Computed values

According to r²SCAN, Sr2NiTaO6 (No. 87) has a cell volume of 240.0 Å³ and a number of formula units Z of 2. According to r²SCAN, IrRhPt10 (No. 12) has a volume of the unit cell of 361.6 Å³ and a number of atoms in the cell of 24. According to r2SCAN+rVV10, La3ZnCl3 (I4132) has a unit cell volume of 1670 Å³, a number of atoms in the cell of 56 and a volume per atom of 29.83 Å³. According to PBEsol, Bh CoPt has a volume of the unit cell of 26.18 Å³ and a number of atoms in the cell of 2. At the r²SCAN level, Cu2Ge5Se12 (No. 82) shows a unit cell volume (38 atoms) of 986.5 Å³. According to r²SCAN, Sr2ScTaO6 (No. 14) has a unit cell volume of 261.8 Å³ and a number of formula units Z of 2. At the PET-OMat-S (machine-learned potential) level, Ni6CuAgIn4 (No. 139) shows a unit cell volume (24 atoms) of 350.9 Å³ and a volume per atom of 14.62 Å³. At the r²SCAN level, K2Li(NH2)3 (No. 84) shows a volume of the unit cell (48 atoms) of 546.2 Å³ and a volume per atom of 11.38 Å³.